Formula  Space group  System  Theory  Result
PtTe5  Cmmm  -  r2SCAN+rVV10  lowest optical phonon at the zone centre (negative if imaginary) 40.26 cm⁻¹
InSbSeTe2  C2/m  +1% uniaxial strain along [010]  rVV10  lowest optical phonon at the zone centre (negative if imaginary) 38.32 cm⁻¹
In₂Ba₃O₆  I4/mmm, no. 139  +1% (110) biaxial strain  PBEsol  lowest optical phonon at the zone centre (negative if imaginary) 50.02 cm⁻¹; mean electronic relative permittivity 4.779; long-wavelength refractive index (mean over directions) 2.186
TlLi₃  Fm-3m, no. 225  +1% biaxial strain in (111), no Poisson relaxation  PET-OMAD-S (machine-learned potential)  lowest optical phonon at the zone centre (negative if imaginary) 177.4 cm⁻¹